{"compound": "Sc4SeS3", "space_group": "Pm-3m", "method": "r2SCAN meta-GGA", "CIE L*": 83, "CIELAB a*": -6, "CIELAB b*": 51, "CIELAB chroma C*": 51}
{"compound": "Sc2Mn5B4", "space_group": "Fmmm", "method": "r2SCAN meta-GGA", "CIE L*": 76, "CIELAB a*": 2, "CIELAB b*": 3, "CIELAB chroma C*": 4}
{"compound": "Y2SnC", "space_group": "R-3m", "method": "r2SCAN meta-GGA", "CIE L*": 75, "CIELAB a*": -2, "CIELAB b*": 6, "CIELAB chroma C*": 6}
{"compound": "YSc3Pt2", "space_group": "Pmc21", "method": "r2SCAN meta-GGA", "CIE L*": 75, "CIELAB a*": 1, "CIELAB b*": 9, "CIELAB chroma C*": 9}
{"compound": "MgNbPd2", "space_group": "P4/mmm", "method": "r2SCAN meta-GGA", "CIE L*": 82, "CIELAB a*": -1, "CIELAB b*": 13, "CIELAB chroma C*": 13}
{"compound": "Zr2C", "space_group": "P-3m1", "method": "r2SCAN meta-GGA", "CIE L*": 70, "CIELAB a*": 7, "CIELAB b*": 7, "CIELAB chroma C*": 10}
{"compound": "AgAuSe", "space_group": "P21", "method": "r2SCAN+rVV10", "CIE L*": 66, "CIELAB a*": 1, "CIELAB b*": -3, "CIELAB chroma C*": 3}
{"compound": "Ti3Ir2Au", "space_group": "P4/mmm", "method": "r2SCAN meta-GGA", "CIE L*": 78, "CIELAB a*": -3, "CIELAB b*": 3, "CIELAB chroma C*": 4}
{"compound": "Ta4PtSi", "space_group": "P4/mcc", "method": "r2SCAN meta-GGA", "CIE L*": 79, "CIELAB a*": 1, "CIELAB b*": 0.00, "CIELAB chroma C*": 1}
{"compound": "Zr2TiNbN", "space_group": "P4/mmm", "method": "r2SCAN meta-GGA", "CIE L*": 79, "CIELAB a*": -1, "CIELAB b*": 5, "CIELAB chroma C*": 5}
{"compound": "CaAuSi", "space_group": "Pnma", "method": "r2SCAN meta-GGA", "CIE L*": 70, "CIELAB a*": 1, "CIELAB b*": -8, "CIELAB chroma C*": 8}
{"compound": "CaY2Zn6", "space_group": "P6/mmm", "method": "r2SCAN meta-GGA", "CIE L*": 83, "CIELAB a*": -2, "CIELAB b*": 20, "CIELAB chroma C*": 20}